Computed values

| Crystal | Symmetry | Method | Result |
|---|---|---|---|
| CaY3Au4Li4 | Cm | r2SCAN+SOC | volume of the unit cell 495.6 Å³; number of formula units Z 2 |
| Ni2In-type MnNiGe | - | optB86b-vdW | volume of the unit cell (Z = 2) 74.42 Å³; volume per atom 12.40 Å³ |
| Hg2Zn2S3Se | Cm | r2SCAN | volume of the unit cell 374.8 Å³; number of formula units Z 2 |
| ReB2-type RuB2 | P63/mmc | rVV10 | volume of the unit cell 54.50 Å³; number of formula units Z 2; volume per atom 9.084 Å³ |